Crystal & Case & Functional & Relative coherence contribution to the lattice thermal conductivity at 300 K (BTE, r2SCAN+U, mass of one element modified) [%] & 4ph share of the total scattering rate of heat-carrying phonons at 300 K (r2SCAN+U phonon BTE, mass substitution on one element) [%] & κ-weighted median phonon MFP at 300 K with mass substitution on one element (Boltzmann transport, r2SCAN with Hubbard U) [nm] & Lattice thermal conductivity along the a axis at 300 K from the Boltzmann transport equation using r²SCAN+U, with the mass of one element altered [W m-1 K-1] & b-axis lattice thermal conductivity κ_l at T = 300 K from Boltzmann transport theory in r2SCAN+U, with one element assigned a different mass [W m-1 K-1] & r²SCAN+U Boltzmann transport lattice thermal conductivity κ_lat along c at 300 K with one element assigned a different mass [W m-1 K-1] \\
\hline
scheelite-type CaO4W & temperature: 300, mass of: Ca, mass: 87.6 & Boltzmann equation in r2SCAN+U, with Ca's mass set to 87.6 & 11.94 & 4.8 & 7.9 & 2.81 & 2.81 & 2.65 \\